First-principles data

## LaPdIrO₆ (P3̄1c)
DFT-r2SCAN results
bulk modulus: 147 GPa

## Ta₄W₃Mo₄ (C2/m)
EAM (force field) results
lowest optical phonon at the zone centre (negative if imaginary): 55.07 cm⁻¹

## B₂NP (P4̄m2), neutral antisite boron on the phosphorus sublattice, 64-atom supercell, referenced to the pure elements
r²SCAN-L results
remark: doubtful: it includes the strain energy of another functional's geometry
formation energy: 0.9 eV

## GeSi₆C₇ (R3m)
DFT-r2SCAN results
lowest optical phonon at the zone centre (negative if imaginary): 109.7 cm⁻¹
mean lattice thermal conductivity at 300 K: 222.0 W/(m K)
lattice thermal conductivity across the c axis at 300 K: 279.0 W/(m K)
lattice thermal conductivity along the c axis at 300 K: 107.9 W/(m K)
mean lattice thermal conductivity at 300 K with a single isotope of each element: 278.9 W/(m K)

## strontium zinc tungstate (Sr₂ZnWO₆) (I4/m), conduction electrons
HSE06 + SOC results
Seebeck coefficient at 600 K (doping 1e+18 per cm³): -784 μV/K
Seebeck coefficient at 600 K (doping 1e+19 per cm³): -586 μV/K
Seebeck coefficient at 600 K (doping 1e+20 per cm³): -389 μV/K
Seebeck coefficient at 600 K (doping 1e+21 per cm³): -198 μV/K

## SrPd2As2 (I4/mmm)
DFT-r2SCAN results
mean Bader basin volume (Sr): 18.7 Å³
mean Bader basin volume (Pd): 20.9 Å³
mean Bader basin volume (As): 22.1 Å³

## aluminum phosphate (AlPO₄) (P2₁), (001)-plane biaxial strain: -1.2%
DFT-r2SCAN results
lowest optical phonon at the zone centre (negative if imaginary): 48.02 cm⁻¹

## ordered YIn₀.₅Al₀.₅N₂ (P3m1)
PBEsol on HSE06 bands + SOC results
electron mobility at 300 K (mean over directions): 472.6 cm²/(V s)
electron mobility at 300 K (in the basal plane): 561.0 cm²/(V s)
electron mobility at 300 K (along c): 296.0 cm²/(V s)
hole mobility at 300 K (mean over directions): 17.72 cm²/(V s)
hole mobility at 300 K (in the basal plane): 26.57 cm²/(V s)
hole mobility at 300 K (along c): 0.015 cm²/(V s)

## BaWTeO₅F₂ (P2₁/c)
DFT-r2SCAN results
nearest neighbours (W–O): 1.75 Å
nearest neighbours (Te–O): 1.92 Å
nearest neighbours (W–F): 2.09 Å
nearest neighbours (Ba–F): 2.65 Å

## La₂Sc₂Si₂C (I4/mmm)
DFT-r2SCAN results
states at the Fermi level per eV per atom of its element (La 5d): 0.15
states at the Fermi level per eV per atom of its element (La 4f): 0.013
states at the Fermi level per eV per atom of its element (Sc 3d): 0.075
states at the Fermi level per eV per atom of its element (Si 3p): 0.030
states at the Fermi level per eV per atom of its element (C 2p): 0.022

## Bi₃S₄ (C2/m)
r²SCAN+rVV10 results
states at Fermi level with spin-orbit coupling: 0.42 per eV per atom

## Bi2TeSe2 (R3m)
r²SCAN+rVV10 shifted to the HSE06 gap results
calculated onset above band gap: 0.30 eV
onset of direct absorption at 10 per μm: 1.71 eV
direct absorption at 589 nm: 35 per μm
efficiency of an ideal solar cell 0.5 μm thick by direct absorption: 21.9 %